[DFT-r2SCAN] monoclinic Co₄Ni₂Pt₃ (C2/m) (remark: another spin order may be lower): total spin moment per formula unit = 9.89 μB
[DFT-r2SCAN] orthorhombic Lu₂Mo₃O₁₂: total magnetic moment = 0.00 μB per formula unit
[r²SCAN+rVV10] monoclinic EuInBS₄ (Cc): total magnetic moment = 7.0 μB per formula unit
[DFT-PBEsol] trigonal VZr₂Se₆ (P3̄m1) (remark: another spin order may be lower): magnetic moment per formula unit = 1.10 μB
[DFT-PBE] Na3InO3 (P-1): magnetic moment per formula unit = 0.00 μB
[r²SCANh] ilmenite FeTiO₃ (R3̄) (remark: in its own antiferromagnetic order): total spin moment = 0.00 μB/formula unit
[LDA+SOC] tetragonal FePt₄ (I4/m): magnetic moment per formula unit = 3.61 μB
[DFT-r2SCAN] cubic LiZr₃Zn₄ (Im3̄m) (remark: the magnetic order is undecided): net magnetic moment = 0.63 μB per formula unit